Simulation summary

Calculations on Mg6Ir2Cu (P-3m1) with r2SCAN yield an energy above hull of 61 meV/atom, a cohesive energy of 3.41 eV/atom, a states at Fermi level of 0.41 per eV per atom, an unenhanced Sommerfeld coefficient of 8.55 mJ/(mol K²), a density of 6.66 g/cm³ and a formation energy with spin-orbit coupling of -0.246 eV/atom.

Calculations on MnAg2Au (Pmm2) with r2SCAN yield an energy above hull of 82 meV/atom, a cohesive energy of 3.19 eV/atom, a states at Fermi level of 0.34 per eV per atom, an unenhanced Sommerfeld coefficient of 3.24 mJ/(mol K²), a density of 11.41 g/cm³ and a formation energy with spin-orbit coupling of -0.095 eV/atom.

With r2SCAN, we obtain for YSc12Zr5 (C2/m) an energy above hull of 66 meV/atom, a cohesive energy of 4.43 eV/atom, a states at Fermi level of 1.07 per eV per atom, an unenhanced Sommerfeld coefficient of 45.5 mJ/(mol K²) and a density of 4.02 g/cm³.

With r2SCAN, harmonic, we obtain for CaHf5O11 (Cmcm) a vibrational entropy at 298 K by r2SCAN of 369 J/(mol K), a highest phonon at Γ without the LO shift by r2SCAN of 848 cm⁻¹, a most imaginary phonon (negative, or 0 if there is none) by r2SCAN of 0 cm⁻¹, a lowest optical phonon at Γ (negative if imaginary) by r2SCAN of 37 cm⁻¹, a mean phonon frequency by r2SCAN of 341 cm⁻¹ and a zero-point energy by r2SCAN of 63.5 meV per atom.